Simulation summary

LaCuZnP2 (P3m1) was studied in r²SCAN, where its vibrational free energy (50 K) equals 33 meV/atom, its vibrational free energy (100 K) equals 29 meV/atom, its vibrational free energy (200 K) equals 10 meV/atom, its vibrational free energy (298 K) equals -19 meV/atom, its vibrational free energy (600 K) equals -150 meV/atom and its vibrational free energy (1000 K) equals -384 meV/atom.